DFT results

formula; symmetry; method; result
Li3NpSn2Se6; C2/m; DFT (r2SCAN); "energy above hull 49 meV/atom; cohesive energy 3.66 eV/atom; states at Fermi level 0.31 per eV per atom; unenhanced Sommerfeld coefficient 8.8 mJ/(mol K²); density 5.69 g/cm³; formation energy with spin-orbit coupling -1.090 eV/atom"
Ga2La6Si; Immm; DFT (r2SCAN); "energy above hull 82 meV/atom; cohesive energy 4.22 eV/atom; states at Fermi level 0.91 per eV per atom; unenhanced Sommerfeld coefficient 19.35 mJ/(mol K²); density 5.99 g/cm³"
Ba3Ta4O12; Im-3m; DFT (r2SCAN); "energy above hull 26 meV/atom; cohesive energy 7.00 eV/atom; states at Fermi level 0.18 per eV per atom; unenhanced Sommerfeld coefficient 8.2 mJ/(mol K²); density 8.33 g/cm³; formation energy with spin-orbit coupling -3.205 eV/atom"
SnAl4Ag3Ca2; P-4m2; DFT (r2SCAN); "energy above hull 85 meV/atom; cohesive energy 3.31 eV/atom; states at Fermi level 0.37 per eV per atom; unenhanced Sommerfeld coefficient 8.6 mJ/(mol K²); density 4.90 g/cm³; formation energy with spin-orbit coupling -0.270 eV/atom"
Ti4CON2; P2/m; DFT (r2SCAN); "energy above hull 17 meV/atom; cohesive energy 6.79 eV/atom; states at Fermi level 0.37 per eV per atom; unenhanced Sommerfeld coefficient 6.96 mJ/(mol K²); density 5.29 g/cm³"
SnTiCu2; Pmmn; DFT (r2SCAN); "energy above hull 104 meV/atom; cohesive energy 4.01 eV/atom; states at Fermi level 0.60 per eV per atom; unenhanced Sommerfeld coefficient 5.68 mJ/(mol K²); density 7.77 g/cm³; formation energy with spin-orbit coupling -0.080 eV/atom"
CoNiTe2; Ibam; r2SCAN+rVV10; "energy above hull 113 meV/atom; cohesive energy 3.81 eV/atom; states at Fermi level 0.54 per eV per atom; unenhanced Sommerfeld coefficient 5.04 mJ/(mol K²); density 7.21 g/cm³; formation energy with spin-orbit coupling -0.074 eV/atom"
Zr4C2SeS; P-6m2; DFT (r2SCAN); "energy above hull 2 meV/atom; cohesive energy 6.90 eV/atom; states at Fermi level 0.17 per eV per atom; unenhanced Sommerfeld coefficient 3.12 mJ/(mol K²); density 6.49 g/cm³"